beryllium phosphide in P-4m2 | DFT (r2SCAN) | formation energy -0.32 eV per atom
BaIrSbF in P4/mmm | DFT (r2SCAN) | formation energy -1.93 eV per atom
AgC4N3 in Ima2 | r2SCAN+D4 | formation energy 0.50 eV per atom
TaCo$_{2}$Ir in P4/mmm | DFT (r2SCAN) | formation energy -0.31 eV per atom
Hf$_{2}$MoNb$_{2}$N$_{5}$ in I4mm | DFT-LDA (remark: doubtful: it includes the strain energy of another functional's geometry) | formation energy -1.54 eV per atom
RbAlSiS$_{4}$ in I-4 | r2SCAN+rVV10 | formation energy -1.24 eV per atom
CsNa2BN2 in I4/mmm | DFT (r2SCAN) | formation energy -0.64 eV per atom
TiWMoAl in F-43m | SevenNet-l3i5 (machine-learned potential) | formation energy -0.23 eV per atom
ordered Sc$_{0.5}$In$_{0.5}$N in I-42d | DFT (r2SCAN) (remark: doubtful: it includes the strain energy of another functional's geometry) | formation energy -0.96 eV per atom
HfZrSn in I4/mmm | DFT (r2SCAN) | formation energy -0.45 eV per atom
NbZr$_{3}$N$_{4}$ in P4/mmm | DFT (PBE) | formation energy -1.54 eV per atom
rubidium pentasulfide in C2 | r2SCAN+rVV10 | formation energy -0.69 eV per atom
BaTl in I4/mmm | DFT (r2SCAN) | formation energy -0.53 eV per atom
sodium indate in R-3m | r2SCAN+rVV10 | formation energy -1.93 eV per atom
Cs$_{4}$Pb$_{4}$Sn$_{5}$ in Cm | DFT (PBE) | formation energy -0.23 eV per atom
Ga$_{2}$AsSeCl in Pmn2$_{1}$ | rev-vdW-DF2 | formation energy -0.66 eV per atom